Computed values

## KNaGdNbO5 (P4/nmm)
DFT (r2SCAN) results
K-site Vzz: 2.14 ×10²¹ V/m²
(Vxx − Vyy)/Vzz at the K site: 0.00
K quadrupolar coupling constant CQ (absolute value): 3.12 MHz
frequency of the uppermost K NQR line: 1.56 MHz
Na-site Vzz: 0.76 ×10²¹ V/m²
(Vxx − Vyy)/Vzz at the Na site: 0.00

## Y3In3UTe8 (R-3m)
r²SCAN+rVV10 results
Y-site Vzz: 0.52 ×10²¹ V/m²
(Vxx − Vyy)/Vzz at the Y site: 0.65
In-site Vzz: -0.88 ×10²¹ V/m²
(Vxx − Vyy)/Vzz at the In site: 0.12
In quadrupolar coupling constant CQ (absolute value): 16.5 MHz
frequency of the uppermost In NQR line: 2.74 MHz